DFT results

GaInP₂ [R-3m, rhombohedral] was studied in PBEsol, where its a-axis lattice constant equals 3.728 Å, its lattice parameter c equals 18.29 Å, its crystallographic density Dx equals 5.576 g/cm^3 and its ⟨dNN⟩ equals 2.599 Å.
A Sn-on-Hf substitution in Pt₂HfSe₃Te₃ [P3m1, trigonal] (site fraction 1/4) was studied in PBE+D3(BJ), where its a-axis lattice constant equals 3.886 Å, its lattice parameter c equals 16.15 Å, its mean dopant–neighbour distance over the 6 closest atoms equals 2.954 Å and its relative variation of the volume per atom equals 0.719 %.
In the lab, VAl3 (I4/mmm) shows a = 3.78, c = 8.321 Å (D022). D022 vanadium trialuminide was studied in PBEsol, where its a-axis lattice constant equals 3.738 Å, its lattice parameter c equals 8.246 Å, its crystallographic density Dx equals 3.801 g/cm^3, its ⟨dNN⟩ equals 2.643 Å, its shortest V–neighbor distance in the first coordination shell equals 2.643 Å and its d_max from V to its first coordination shell equals 2.783 Å.
Experiment gives CaS (Fm-3m) a = 5.68 Å (cF8) and a density of 2.59 g/cm³ (cubic, 298 K). Within PBEsol, rock-salt CaS [Fm-3m] is found to have an a-axis lattice constant of 5.632 Å, a crystallographic density Dx of 2.683 g/cm^3, a ⟨dNN⟩ of 2.816 Å, a shortest Ca–neighbor distance in the first coordination shell of 2.816 Å and a d_max from Ca to its first coordination shell of 2.816 Å.